DFT results

r2SCAN+rVV10 predicts that rhombohedral Sn$_3$MgSe$_4$ [R$\bar{3}$m, #166] has an E$_f$ of -0.65 eV per atom. GW (G0W0 from HSE06) gives orthorhombic InBiO$_4$ [Cmmm, #65] a computed band gap of 1.27 eV. r2SCAN predicts that Ca4PtBi [C2/c] has an electronic density of states at the Fermi level N(E$_F$) of 0.60 per eV per atom. r2SCAN+U gives rhombohedral RhNiF$_6$ [R$\bar{3}$, #148] a magnetic moment of 0.38 μB per atom. r2SCAN gives Nb3GaN [Cmcm] a Bader volume averaged over Nb sites of 14.9 Å3, a Bader volume averaged over Ga sites of 17.6 Å3 and a Bader volume averaged over N sites of 10.2 Å3. r2SCAN predicts that Hf3Zr3In2 [Pmmm] has a shear modulus of 60.1 GPa, an elastic modulus (E) of 151 GPa, a Poisson's ratio (μ) of 0.26, a mass per unit volume of 9.85 g/cm³, a B of 105 GPa and an elastic anisotropy index Aᵁ of 0.67. RPA@r2SCAN predicts that tetragonal ZnTaTi$_2$ [P4/mmm, #123] (remark: doubtful: it includes the strain energy of another functional's geometry) has an E$_f$ of -0.03 eV per atom. r2SCAN+rVV10 gives Ga$_{\mathrm{Zn}}$ in cubic ZnFe$_4$Ti [F$\bar{4}$3m, #216] (1/4 substitution) (remark: doubtful) a near-Fermi-level density of states (DOS, window half-width ≈ 0.4 eV) of 0.752 states/eV per atom, a spin polarisation in the vicinity of the Fermi level of -35.73 %, a M$_{tot}$ per cell of 28.72 μB and a maximum local spin moment of 2.332 μB. r2SCAN gives monoclinic Zn$_3$Ru$_2$La$_2$ [C2/m, #12] (remark: metallic, and in good metals electrons carry most of the heat) a carrier thermal conductivity at 300 K according to the Wiedemann–Franz law of 8.4 W/m·K, a B/G ratio of 3.02, a longitudinal wave velocity of 3.97 km s⁻¹, a transverse acoustic velocity of 1.90 km s⁻¹, an average elastic wave velocity v$_m$ of 2.14 km s⁻¹, a T$_D$ of 234 K and a theoretical minimum κ$_L$ of 0.59 W/m·K. r2SCAN+rVV10 predicts that cubic Bi$_4$Cu$_3$La$_3$ [I$\bar{4}$3d, #220] has a magnetic moment of 0.00 μB per atom. r2SCAN+rVV10 predicts that monoclinic HoO$_2$H$_2$Cl [P2$_1$/m, #11] has an effective mass of electrons of 0.99 m_e. DD-RSH-CAM gives Zr$_{\mathrm{Li}}$ in ferroelectric lithium metatantalate (remark: further charges may be stable) a transition level (3+/+) above E$_v$ of 5.63 eV and a transition level (3+/+) below E$_c$ of 1.06 eV. r2SCAN predicts that a (100)-oriented surface of L10 PtCo [P4/mmm, #123] (terminated by a half-occupied layer of Co over Pt) has a scalar surface stress ½ Tr f (positive if tensile) of 1.5 N/m. r2SCAN gives tetragonal Pt$_4$NbMg$_3$ [P4/mmm, #123] a d$_{NN}$(Mg–Pt) of 2.72 angstrom and a d$_{NN}$(Nb–Pt) of 2.81 angstrom. r2SCAN predicts that orthorhombic In$_2$ZnPt$_2$RhZr$_3$ [Amm2, #38] has an elastic stiffness C44 of 59.9 GPa, an elastic stiffness C55 of 76.5 GPa and an elastic stiffness C66 of 66.5 GPa. HSE06 gives a (010)-oriented surface of brownmillerite In$_2$Sr$_2$O$_5$ [Ima2, #46] (terminated by a half-occupied layer of O over O, from the bulk band edges) a surface ionization potential (IP) of 6.42 eV.